- CrMo2Ge (P4_2/mmc): r2SCAN meta-GGA interband contribution to ε2 at 0.5 eV 78, interband contribution to ε2 at 0.75 eV 64, interband contribution to ε2 at 1 eV 42, interband contribution to ε2 at 1.25 eV 33, interband contribution to ε2 at 1.5 eV 31, interband contribution to ε2 at 2 eV 32
- Pr2Ni2In (P4/mbm): r2SCAN meta-GGA shortest Ni–Ni bond length 2.45 Å, minimum Pr–Ni interatomic distance 2.93 Å, minimum Ni–In interatomic distance 3.03 Å
- C6H8N8S8 (C2/m), at 3 GPa: rVV10 volume 12.1 Å³ per atom
- Ir2Hf (I4_1/amd): r2SCAN meta-GGA g(EF) 0.54 per eV per atom
- Na3Pu2VSe6 (C2/m): r2SCAN meta-GGA plasma energy ħω_p 0.37 eV, r.m.s. Fermi speed 1.09 ×10⁵ m/s, product of electrical resistivity ρ and carrier mean free path λ 433 ×10⁻¹⁶ Ω m², ωp,min 0.14 eV, ωp,max 0.56 eV, ρλ along the most favorable axis 198 ×10⁻¹⁶ Ω m²
- ZrCaP (P4/nmm): r2SCAN meta-GGA volume 22.1 Å³ per atom
- ZnNi2Co (P4/mmm): r²SCAN+rVV10 (remark: doubtful: it relaxed to a cell whose proportions differ from the given one's by over 8%; without LO-TO splitting) highest Γ-point phonon frequency 290 cm⁻¹
- BiBr11 (P-1): r²SCAN+rVV10 calculated direct band gap with SOC 1.47 eV
- pyrite-type SiN2: HSE06 hybrid DFT calculated band gap 6.73 eV
- ZnMgGe2As4 (I-4): r²SCAN+SOC calculated minimum vertical band gap 0.713 eV
- AlEr2La (P4/mmm): MACE-MPA-0 (machine-learned potential) C44 42.24 GPa, Poisson's ratio (Voigt–Reuss–Hill average) 0.247, polycrystalline P-wave velocity 3.514 km/s, polycrystalline shear wave velocity 2.038 km/s, θD from elastic constants 220.9 K
- Tl2NaRbCl4 (P2/m): r²SCAN+rVV10 hull distance 58 meV atom⁻¹, cohesion energy 3.15 eV per atom, calculated density 4.50 g/cm³, energy of formation including the spin-orbit interaction -1.612 eV per atom
- Mo6Ti (Fmmm), (100) face, t_film = 4.7 Å: GGA-PBEsol electron work function 3.97 eV
- Hg2ReO5 (P-1): r²SCAN+rVV10 G 10.8 GPa, Young's modulus (Y) 29.4 GPa, ν 0.36, calculated density 7.99 g/cm³, B 31.5 GPa, universal anisotropy index A^U 1.6
- ThCaB8 (Cmmm): r2SCAN meta-GGA unscreened Drude plasma frequency ħω_p 3.38 eV, smallest principal Drude plasma energy ħω_p 2.79 eV, first (lowest) plasmon energy 17.80 eV, solar absorptance αs (opaque) 54 %, visible light transmission (VLT) through a 10 nm film 44 %, width of the photon-energy range with hyperbolic dispersion 0.00 eV
- CoYSr3O6 (R-3c): r²SCAN+U volume 13.7 Å³ per atom
- ordered Sr0.5Ca0.5O (R-3m), 2/2 superlattice: GGA-PBEsol calculated band gap 3.21 eV
- TcLiNaF6 (P-31c): r2SCAN meta-GGA electron effective mass for density of states calculations 37 m_e, conduction band effective density of states Nc at room temperature 5.6e+21 per cm³, energy separation to the next conduction band of the same spin 0.00 eV, energy separation to the opposite-spin conduction band minimum 1.39 eV, hole effective mass mp* 35 m_e, mh* (DOS) 23 m_e
- CuCaBa2Sb2F14 (C2/c): r2SCAN meta-GGA hull distance 68 meV atom⁻¹, cohesion energy 4.51 eV per atom, calculated density 4.75 g/cm³, energy of formation including the spin-orbit interaction -3.137 eV per atom
- As2O5 (P41212), electrons: r²SCAN + spin-orbit coupling thermopower S with 1e+18 carriers/cm³ at 900 K -519 μV/K, thermopower S with 1e+19 carriers/cm³ at 900 K -323 μV/K, thermopower S with 1e+20 carriers/cm³ at 900 K -144 μV/K
- AlPd2Y (R-3m): GGA-PBEsol θD from elastic constants 287.1 K
- Co3MnHf4 (Pmmm): r2SCAN meta-GGA EFG Vzz (Mn) -2.59 ×10²¹ V/m², (Vxx − Vyy)/Vzz at the Mn site 0.00, Mn quadrupolar coupling magnitude 20.6 MHz, max. NQR freq. (Mn) 6.19 MHz
- CdCu2GeTe3S (Cm), F at the Te position, at (0.63, 0, 0.19) on Wyckoff site 2a, growth optimized to form this defect: r²SCAN+rVV10 with HSE06 band edges defect formation energy with EF halfway between the VBM and CBM 1.51 eV
- Ni2LaB (P6_222): r2SCAN meta-GGA lightness (L*) 81, color coordinate a* 0.00, colour coordinate b* 1, CIELAB chroma 1